When triclinic C₁₇H₁₅BrN₂O₂ [P-1, no. 2] is calculated with r2SCAN + spin-orbit coupling, the valence-band spin splitting is 0.00 meV, the linear spin-splitting coefficient for holes is 0.00 eV Å, the energy separation of the spin-split conduction bands is 0.00 meV and the k-linear conduction-band spin-splitting coefficient is 0.00 eV Å.